TaBe in Cmcm was studied in the RPA on formation and cohesion (on r²SCAN's orbitals), where its energy of formation from the elements within the RPA equals -0.19 eV/atom and its RPA atomization energy per atom equals 5.82 eV/atom.